DFT results

BaSn5 (space group P6/mmm) | r²SCAN | shear modulus: 14.2 GPa | Young's modulus: 37.9 GPa | Poisson ratio: 0.34 | theoretical density: 6.66 g/cm^3 | bulk modulus: 37.9 GPa | elastic anisotropy index Aᵁ: 2.1
BaBi2O4 (space group C2/m), at 6 GPa | rVV10 | cell volume per atom: 17.3 Å3/atom
SmRu2 (space group Fd-3m) | r²SCAN | Sm 5d PDOS at EF (states/eV/Sm atom): 0.24 | Ru 4d PDOS at EF (states/eV/Ru atom): 1.13
BiFePaO6 (space group Cmm2, no. 35) | r2SCAN+U | energy above hull (E_hull): 129 meV/atom | theoretical density: 7.94 g/cm^3 | formation energy per atom including spin-orbit coupling: -2.264 eV/atom
2H-tungsten diselenide, +3.6% [11-20]/[1-100] shear strain | rVV10 | ΔE vs. the undeformed cell: 5.927 meV/atom | shear component of the stress tensor: 2.448 GPa
Hf2Fe2Ir2TlGa (space group P-4m2, no. 115) | PET-OMat-S (machine-learned potential) | formation energy: -0.31 eV/atom
aluminum antimonide, (100) face, terminated by a half-occupied layer of Al, with Sb beneath, from the bulk band edges | HSE | surface ionization energy: 5.25 eV [lab value: AlSb (F-43m): surface ionisation energy 5.2 eV]
Mn2NiZn9 (space group P-1) | r²SCAN | formation energy: -0.07 eV/atom
Ba2Ni2O5 (space group R32, no. 155), transition: Néel | HSE06 fit to orders | mean-field Néel temperature T_N from HSE06 energy mapping: 328 K | paramagnetic Curie temperature θp by energy-mapping analysis with HSE06: -305 K | HSE06 spin-wave bandwidth from exchange constants fitted to magnetic orderings: 58 meV | HSE06 magnon velocity vm by the energy-mapping method: 19.9 km s⁻¹
C16H13CuIN2P (space group P-1) | r2SCAN+rVV10 | 2p orbital population per C atom (occupied states): 2.8 | normalized first moment of the occupied C 2p projected density of states about the VBM: -5.60 eV | 3p orbital population per P atom (occupied states): 2.8 | normalized first moment of the occupied P 3p projected density of states about the VBM: -4.86 eV | 5p orbital population per I atom (occupied states): 5.6 | normalized first moment of the occupied I 5p projected density of states about the VBM: -1.16 eV
Ag5SbS4 (space group Cmc21), (110) surface, ending in half a plane of Ag over half a plane of S, half a plane of S, half a plane of Ag and Ag | r²SCAN | surface energy γ: 0.34 J m-2
silicon carbide (space group P3m1, no. 156), n-type conduction | r2SCAN + spin-orbit coupling | thermopower at 600 K for a doping level of 1e+21 cm⁻³: -47 uV/K
HoY4N5 (space group I4/mmm, no. 139) | r2SCAN shifted to the HSE06 gap (remark: 4f levels left out) | calculated optical absorption onset relative to Eg: 0.39 eV | energy at which direct absorption first reaches 10 per micrometre: 1.59 eV | optical absorption coefficient for vertical transitions at a wavelength of 589 nm: 19 per μm | photovoltaic efficiency limit of a 0.5 μm film from direct optical transitions: 22.0 %
Rb2TiTeO6 (space group R3, no. 146), temp. 600 K | r²SCAN | median mean free path of heat carriers: 10 nm | median velocity of the phonons responsible for heat conduction: 2.7 km s⁻¹ | median lifetime of the phonons responsible for heat conduction: 3.7 ps
delafossite YCuO2 (space group R-3m, no. 166), +4.5% [11-20]/[1-100] shear strain | HSE | calculated lowest direct band-gap energy E_dir: 4.045 eV
Co20Al3B6 (space group Fm-3m) | r²SCAN | wavenumber shift per unit pressure of the highest-lying mode: 4.7 cm-1/GPa | Grüneisen constant of the highest-frequency vibration: 1.78 | minimum mode Grüneisen parameter γ_min (ω ≥ 50 cm-1): 1.38 | volumetric elastic modulus: 220 GPa
Pm-3m YbIn(100) on R-3m NaN3(01-12) | r2SCAN+rVV10 with HSE06 band edges (remark: this method failed a lab check: a barrier's change between two metals on one substrate) | ΦBn: 1.31 eV | ΦBp: 3.93 eV
LaWN3 (space group R3c) | r2SCAN+rVV10 | cell volume per atom: 12.8 Å3/atom
ScRuIrSi (space group F-43m) | r²SCAN | shear modulus: 118 GPa | Young's modulus: 302 GPa | Poisson ratio: 0.28 | theoretical density: 10.7 g/cm^3 | bulk modulus: 231 GPa | elastic anisotropy index Aᵁ: 0.16
YScO3 (110)/MgTi2O5 (110) stack | r2SCAN+rVV10 with HSE06 band edges | valence-band offset (YScO3 minus MgTi2O5): 0.250 eV | conduction-band offset (YScO3 minus MgTi2O5): 2.10 eV
HfNb2B6 (space group P6/mmm, no. 191) | r²SCAN | DOS at EF: 0.25 per eV per atom
SrBe3O4 (space group P-62c, no. 190), carbon substitutional on oxygen, Wyckoff position 2d (2/3, 1/3, 0.25) | HSE (remark: further charges may be stable) | ε(+4/+3) − Ev: 1.03 eV | Ec − ε(+4/+3): 4.69 eV | ε(+3/+2) − Ev: 1.64 eV | Ec − ε(+3/+2): 4.08 eV | ε(+2/+1) − Ev: 1.98 eV | Ec − ε(+2/+1): 3.75 eV
HgPbS2 (space group Cm, no. 8) | PBEsol+U | calculated lowest direct band-gap energy E_dir: 1.136 eV
La2Cu3Zn4Al (space group P-4m2, no. 115) | r²SCAN | real relative permittivity (n² − k²) at 633 nm: -6.1 | Im(ε) at 633 nm: 12
TiIr3 (100)/TaAs (001) junction | r2SCAN+rVV10 | smallest cross-interface atomic separation: 2.44 Å
La6N3S4Br (space group Pnma, no. 62) | r²SCAN | conduction-band density-of-states effective mass: 1.9 m0 | conduction-band effective DOS at 300 K: 6.4e+19 per cm³ | energy separation between the two lowest conduction bands: 0.00 eV | hole effective mass mp*: 2.5 m0 | hole density-of-states effective mass: 4.5 m0 | effective valence band density of states (300 K): 2.4e+20 per cm³
Ti4Ta2Zn3C3 (space group C2/c, no. 15) | r²SCAN | first-neighbor distance r(Ti–C): 2.10 Å | first-neighbor distance r(Ta–C): 2.12 Å | first-neighbor distance r(Ta–Zn): 2.81 Å
Y6SnTe3Se2 (space group C2/m) | r2SCAN+rVV10 | formation energy: -1.65 eV/atom
Y3NiIn3Si2 (space group P-62m, no. 189) | r²SCAN | perceptual lightness L*: 76 | CIE a*: -2 | CIELAB b*: -2 | metric chroma C*ab: 3
Ti5AlSb3 (space group P6_3/mcm, no. 193) | r²SCAN | calculated E_gap: 0.00 eV
Mo5Ge3 (110)/CoGa (110) junction | r2SCAN+rVV10 | interfacial work of separation: 3.32 J m-2 | smallest cross-interface atomic separation: 2.27 Å | ΔΦ (Mo5Ge3 relative to CoGa): -0.448 eV
AuAgIn (space group I4mm, no. 107), neutral silver-on-gold antisite, pure-element reservoirs, 27-atom supercell | AM05 (remark: doubtful: it includes the strain energy of another functional's geometry) | ΔEf: 0.25 eV